## IrK$_2$Cs$_2$O$_6$ (space group C2/m, no. 12), Mössbauer hyperfine parameters of 193Ir
DFT-r2SCAN results
Ir Mössbauer isomer shift with respect to iridium metal: 2.29 mm/s

## Ca3Co4Ga4 (space group I-43m)
DFT-r2SCAN results
elastic stiffness constant C$_{11}$: 131 GPa
elastic stiffness constant C$_{12}$: 46.5 GPa
elastic stiffness constant C$_{44}$: 39.3 GPa

## sarcopside-type nickel orthophosphate
r2SCAN+U results
convex hull distance ΔE$_{hull}$: 0.0 meV/atom
ρ: 4.38 g/cm3

## Magnéli phase V5O9 (space group P-1)
BEEF-vdW results
net magnetization: 0.50 μB per atom